Computed values

According to r2SCAN+rVV10, Tl4OBr2 in #12 has a magnetic moment of 0.00 μB per formula unit.

At the r2SCAN+rVV10 level, NiRaO2 in #63 shows a magnetic moment of 0.00 μB per formula unit.

At the r²SCAN level, PuBiBaO6 in #163 shows a magnetic moment of 0.00 μB per formula unit.

According to r²SCAN, CrTiAs in #189 has a magnetic moment of 2.09 μB per formula unit.

According to optB86b-vdW, 1T-SiTe2 in P-3m1 has a magnetic moment of 0.00 μB per formula unit.

At the r²SCAN level, MgGd3O in #221 shows a magnetic moment of 0.00 μB per formula unit.

According to r²SCAN, Fe8NH in #123 has a magnetic moment of 21.15 μB per formula unit.

According to HSE06+D3, Nb4O5I10 in #5 has a magnetic moment of 0.00 μB per formula unit.

At the WC level, PdPtFe2 in #63 (remark: another spin order may be lower) shows a magnetic moment of 6.64 μB per formula unit.

At the r2SCAN+rVV10 level, β-sodium vanadium trioxide shows a magnetic moment of 0.00 μB per formula unit.

At the r2SCAN+rVV10 level, TlSiTe2 in #114 shows a magnetic moment of 0.00 μB per formula unit.

According to r2SCAN+D4, Sb4Te in #164 has a magnetic moment of 0.00 μB per formula unit.

At the vdW-DF-cx level, A15 IrTi3 shows a magnetic moment of 0.00 μB per formula unit.

According to PBE+U, Co2Ag4K2O5 in #14 has a magnetic moment of 0.00 μB per formula unit.

At the PBE level, Sn2AlBa2Li in #115 shows a magnetic moment of 0.00 μB per formula unit.

At the r2SCAN+U+rVV10 level, MoMnI6 in #149 shows a magnetic moment of 7.00 μB per formula unit.

At the mBEEF level, Co2FeNb3Ti6 in #65 (remark: another spin order may be lower) shows a magnetic moment of 1.40 μB per formula unit.

According to PBE, IrBa in #221 has a magnetic moment of 0.00 μB per formula unit.

At the r²SCAN level, TlPt4Cs5 in #107 shows a magnetic moment of 0.00 μB per formula unit.

According to r2SCAN+rVV10, SiPSe in #52 has a magnetic moment of 0.00 μB per formula unit.

At the r2SCAN+U+rVV10 level, HgTiVI6 in P312 shows a magnetic moment of 3.00 μB per formula unit.

According to r²SCAN, Cs3LiSn4 in Cmc21 has a magnetic moment of 0.00 μB per formula unit.

At the r²SCAN level, PbSiO4 in #82 shows a magnetic moment of 0.00 μB per formula unit.

At the r2SCAN+rVV10 level, CuY3As2O2 in #14 shows a magnetic moment of 0.00 μB per formula unit.